Calculated properties

crystal  symmetry  case  method  remark  result
Ni4Pt3  Immm  -  r2SCAN  -  average partial charge on nickel by Bader partitioning 0.36 e; average partial charge on platinum by Bader partitioning -0.47 e
KNaLaNbO5  P4/nmm  Ba(K) center, in the growth regime where the defect forms most readily  r²SCAN with HSE06 band edges  further charges may be stable  E_form at the VBM (q = +1) -3.59 eV
Fe4N3  I4/mmm  spins alternating (110) planes  rMS-RPBEl  doubtful: the run may have ended in a false, metastable or unconverged electronic or spin state  magnetic moment 0.28 Bohr magnetons per atom
Sc5MgAl6  Immm  -  r2SCAN  -  3d-projected local density of states at the Fermi level per eV per scandium atom 0.64; 3p-projected local density of states at the Fermi level per eV per aluminum atom 0.15